{"compound": "NiU2O6", "space_group": "P321", "system": "at 300 K", "method": "r²SCAN+U", "single-grain lattice thermal conductivity κ_l (a axis, 100 nm grain) [W/(m K)]": 3.1, "intragrain lattice thermal conductivity along b for a grain size of 100 nm [W/(m K)]": 3.1, "lattice thermal conductivity along the c axis within a single 100 nm grain [W/(m K)]": 4.8}
{"compound": "double perovskite MnNiO6Tb2", "system": "T/K = 300", "method": "r²SCAN+U", "single-grain lattice thermal conductivity κ_l (a axis, 100 nm grain) [W/(m K)]": 4.2, "intragrain lattice thermal conductivity along b for a grain size of 100 nm [W/(m K)]": 4.2, "lattice thermal conductivity along the c axis within a single 100 nm grain [W/(m K)]": 4.4}
{"compound": "Ca2Mn(PO4)2·2H2O", "space_group": "#2", "system": "T/K = 600", "method": "r²SCAN+U", "single-grain lattice thermal conductivity κ_l (a axis, 100 nm grain) [W/(m K)]": 2.1, "intragrain lattice thermal conductivity along b for a grain size of 100 nm [W/(m K)]": 1.9, "lattice thermal conductivity along the c axis within a single 100 nm grain [W/(m K)]": 1.8}
{"compound": "calcium molybdenum nitride (Ca2MoN3)", "space_group": "#2", "system": "T/K = 300", "method": "r2SCAN meta-GGA", "single-grain lattice thermal conductivity κ_l (a axis, 100 nm grain) [W/(m K)]": 2.3, "intragrain lattice thermal conductivity along b for a grain size of 100 nm [W/(m K)]": 3.0, "lattice thermal conductivity along the c axis within a single 100 nm grain [W/(m K)]": 2.8}
{"compound": "CaGa2S4 (calcium gallium sulfide)", "space_group": "#66", "system": "T/K = 300", "method": "r2SCAN meta-GGA", "single-grain lattice thermal conductivity κ_l (a axis, 100 nm grain) [W/(m K)]": 4.0, "intragrain lattice thermal conductivity along b for a grain size of 100 nm [W/(m K)]": 1.5, "lattice thermal conductivity along the c axis within a single 100 nm grain [W/(m K)]": 1.4}
{"compound": "BaCo2V2O8 (barium cobalt vanadate)", "space_group": "#142", "system": "T/K = 600", "method": "r²SCAN+U", "single-grain lattice thermal conductivity κ_l (a axis, 100 nm grain) [W/(m K)]": 1.3, "intragrain lattice thermal conductivity along b for a grain size of 100 nm [W/(m K)]": 1.3, "lattice thermal conductivity along the c axis within a single 100 nm grain [W/(m K)]": 1.9}
{"compound": "AsMnO6Pd", "space_group": "#15", "system": "T/K = 300", "method": "r²SCAN+U", "single-grain lattice thermal conductivity κ_l (a axis, 100 nm grain) [W/(m K)]": 12, "intragrain lattice thermal conductivity along b for a grain size of 100 nm [W/(m K)]": 9.3, "lattice thermal conductivity along the c axis within a single 100 nm grain [W/(m K)]": 4.8}
{"compound": "Ba3C3IrN3", "space_group": "#176", "system": "T/K = 300", "method": "r2SCAN meta-GGA", "single-grain lattice thermal conductivity κ_l (a axis, 100 nm grain) [W/(m K)]": 1.0, "intragrain lattice thermal conductivity along b for a grain size of 100 nm [W/(m K)]": 1.0}
{"compound": "Ca2SiS4 (calcium thiosilicate)", "space_group": "#62", "system": "T/K = 300", "method": "r2SCAN meta-GGA", "single-grain lattice thermal conductivity κ_l (a axis, 100 nm grain) [W/(m K)]": 1.7, "intragrain lattice thermal conductivity along b for a grain size of 100 nm [W/(m K)]": 2.6, "lattice thermal conductivity along the c axis within a single 100 nm grain [W/(m K)]": 3.7}
{"compound": "AsBO3Sr3", "space_group": "#194", "system": "T/K = 600", "method": "r2SCAN meta-GGA", "single-grain lattice thermal conductivity κ_l (a axis, 100 nm grain) [W/(m K)]": 1.4, "intragrain lattice thermal conductivity along b for a grain size of 100 nm [W/(m K)]": 1.4, "lattice thermal conductivity along the c axis within a single 100 nm grain [W/(m K)]": 1.1}
{"compound": "Ca3Ga2O12SiSn2", "space_group": "#142", "system": "T/K = 300", "method": "r2SCAN meta-GGA", "single-grain lattice thermal conductivity κ_l (a axis, 100 nm grain) [W/(m K)]": 3.4, "intragrain lattice thermal conductivity along b for a grain size of 100 nm [W/(m K)]": 3.4, "lattice thermal conductivity along the c axis within a single 100 nm grain [W/(m K)]": 4.5}
{"compound": "CaF7P", "space_group": "#2", "system": "T/K = 300", "method": "r2SCAN meta-GGA", "lattice thermal conductivity along the c axis within a single 100 nm grain [W/(m K)]": 1.1}
{"compound": "Na2PdP2O7", "space_group": "C2/c", "system": "at 300 K", "method": "r2SCAN meta-GGA", "single-grain lattice thermal conductivity κ_l (a axis, 100 nm grain) [W/(m K)]": 1.7, "intragrain lattice thermal conductivity along b for a grain size of 100 nm [W/(m K)]": 1.2, "lattice thermal conductivity along the c axis within a single 100 nm grain [W/(m K)]": 1.9}
{"compound": "double perovskite IrLuO6Sr2", "system": "T/K = 600", "method": "r2SCAN meta-GGA", "single-grain lattice thermal conductivity κ_l (a axis, 100 nm grain) [W/(m K)]": 1.8, "intragrain lattice thermal conductivity along b for a grain size of 100 nm [W/(m K)]": 1.8, "lattice thermal conductivity along the c axis within a single 100 nm grain [W/(m K)]": 1.8}
{"compound": "strontium manganese hafnium oxide (Sr2MnHfO6)", "space_group": "#12", "system": "T/K = 300", "method": "r²SCAN+U", "single-grain lattice thermal conductivity κ_l (a axis, 100 nm grain) [W/(m K)]": 3.9, "intragrain lattice thermal conductivity along b for a grain size of 100 nm [W/(m K)]": 4.0, "lattice thermal conductivity along the c axis within a single 100 nm grain [W/(m K)]": 4.3}
{"compound": "Al2CaN4Si", "space_group": "#31", "system": "T/K = 600", "method": "r2SCAN meta-GGA", "single-grain lattice thermal conductivity κ_l (a axis, 100 nm grain) [W/(m K)]": 9.3, "intragrain lattice thermal conductivity along b for a grain size of 100 nm [W/(m K)]": 6.5, "lattice thermal conductivity along the c axis within a single 100 nm grain [W/(m K)]": 10}
{"compound": "lithium chromium molybdenum oxide (LiCrMo2O8)", "space_group": "#2", "system": "T/K = 300", "method": "r²SCAN+U", "single-grain lattice thermal conductivity κ_l (a axis, 100 nm grain) [W/(m K)]": 1.7, "intragrain lattice thermal conductivity along b for a grain size of 100 nm [W/(m K)]": 1.6, "lattice thermal conductivity along the c axis within a single 100 nm grain [W/(m K)]": 1.5}
{"compound": "BaSn2S5", "space_group": "Pccn", "system": "at 600 K", "method": "r²SCAN+rVV10", "single-grain lattice thermal conductivity κ_l (a axis, 100 nm grain) [W/(m K)]": 1.2, "intragrain lattice thermal conductivity along b for a grain size of 100 nm [W/(m K)]": 0.75, "lattice thermal conductivity along the c axis within a single 100 nm grain [W/(m K)]": 0.43}
{"compound": "Cu2SiSeS2", "space_group": "Imm2", "system": "at 600 K", "method": "r2SCAN meta-GGA", "single-grain lattice thermal conductivity κ_l (a axis, 100 nm grain) [W/(m K)]": 1.9, "intragrain lattice thermal conductivity along b for a grain size of 100 nm [W/(m K)]": 1.2, "lattice thermal conductivity along the c axis within a single 100 nm grain [W/(m K)]": 1.1}
{"compound": "brownmillerite Ca2FeGaO5", "system": "T/K = 300", "method": "r²SCAN+U", "single-grain lattice thermal conductivity κ_l (a axis, 100 nm grain) [W/(m K)]": 2.6, "intragrain lattice thermal conductivity along b for a grain size of 100 nm [W/(m K)]": 2.7, "lattice thermal conductivity along the c axis within a single 100 nm grain [W/(m K)]": 2.8}
{"compound": "calcium zirconium tin nitride (Ca3Zr2SnN6)", "space_group": "#12", "system": "T/K = 600", "method": "r2SCAN meta-GGA", "single-grain lattice thermal conductivity κ_l (a axis, 100 nm grain) [W/(m K)]": 3.6, "intragrain lattice thermal conductivity along b for a grain size of 100 nm [W/(m K)]": 3.5, "lattice thermal conductivity along the c axis within a single 100 nm grain [W/(m K)]": 2.5}
{"compound": "O6RuSbZn", "space_group": "#102", "system": "T/K = 600", "method": "r2SCAN meta-GGA", "single-grain lattice thermal conductivity κ_l (a axis, 100 nm grain) [W/(m K)]": 4.7, "intragrain lattice thermal conductivity along b for a grain size of 100 nm [W/(m K)]": 4.7, "lattice thermal conductivity along the c axis within a single 100 nm grain [W/(m K)]": 4.8}
{"compound": "BaGe(BO3)2", "space_group": "R-3", "system": "at 600 K", "method": "r2SCAN meta-GGA", "single-grain lattice thermal conductivity κ_l (a axis, 100 nm grain) [W/(m K)]": 3.3, "intragrain lattice thermal conductivity along b for a grain size of 100 nm [W/(m K)]": 3.3, "lattice thermal conductivity along the c axis within a single 100 nm grain [W/(m K)]": 1.2}
{"compound": "Cu3TaTeSe3", "space_group": "R3m", "system": "at 300 K", "method": "r2SCAN meta-GGA", "single-grain lattice thermal conductivity κ_l (a axis, 100 nm grain) [W/(m K)]": 2.2, "intragrain lattice thermal conductivity along b for a grain size of 100 nm [W/(m K)]": 2.2, "lattice thermal conductivity along the c axis within a single 100 nm grain [W/(m K)]": 2.3}